Calculated properties

formula & symmetry & system & theory & remark & net magnetic moment [μB per atom] \\
\hline
YCoSi2 & Immm & - & DFT-r2SCAN & - & 0.0 \\
Ba$_{4}$TiIr$_{2}$O$_{12}$ & R-3m, #166 & - & PBE0 & the magnetic order is undecided & 0.0 \\
Ca$_{3}$LuTi$_{4}$O$_{12}$ & Pm, #6 & - & r2SCAN+U & - & 0.1 \\
TcOsGa$_{2}$AlGe & C2, #5 & - & DFT-r2SCAN & - & 0.0 \\
CaMoO$_{3}$ & C2/c, #15 & - & r2SCAN+U & - & 0.0 \\
Gd2Sn2O7 & Fd-3m & - & DFT-r2SCAN & - & 1.3 \\
Cs$_{4}$IrS$_{4}$ & C2/m, #12 & - & DFT-r2SCAN & not the ground state & 0.3 \\
GdPd2Ag & P4/mmm & - & DFT-r2SCAN & - & 0.0 \\
C18H18Cu3N18Na2O6 & P-1 & - & r2SCAN+rVV10 & - & 0.0 \\
Hf$_{2}$MoSnTe$_{6}$S$_{2}$ & P2/m, #10 & - & TM & - & 0.2 \\
μ-Nb$_{6}$Fe$_{7}$ & - & - & MS1 & - & 0.7 \\
Sc$_{2}$S & P-3m1, #164 & - & DFT-r2SCAN & - & 0.0 \\
AuVS2 & P63/mmc & - & DFT-r2SCAN & - & 0.0 \\
BaYCuS3 & Cmcm & - & r2SCANh & - & 0.0 \\
Hf$_{3}$V$_{3}$C$_{5}$N & P4/mmm, #123 & - & r2SCAN+D3(BJ) & doubtful & 0.2 \\
Cu$_{2}$OF$_{2}$ & Fddd, #70 & - & DFT-HSE06 & the magnetic order is undecided & 0.0 \\
MoCrNi$_{2}$ & P4/mmm, #123 & - & DFT-r2SCAN & - & 0.4 \\
FeCo$_{5}$Al$_{4}$ & P4/mmm, #123 & at 5 GPa & DFT-PBEsol & - & 0.5 \\
BaAg$_{2}$F$_{4}$ & Pnma, #62 & - & DFT-r2SCAN & - & 0.0 \\
NiNb$_{3}$Se$_{6}$ & P6$_{3}$22, #182 & - & DFT-r2SCAN & - & 0.0 \\
Li$_{4}$RhO$_{4}$ & I4/m, #87 & - & DFT-r2SCAN & - & 0.3 \\
YMg$_{5}$Pd$_{6}$ & Cmmm, #65 & - & DFT-r2SCAN & - & 0.0 \\
Fe$_{2}$CoPtNi$_{2}$ & P4mm, #99 & -2.4% biaxial strain in the (110) plane & r2SCAN+rVV10 & - & 1.6 \\
Mn$_{3}$Zn$_{2}$N & P4$_{1}$32, #213 & - & DFT-r2SCAN & - & 0.0 \\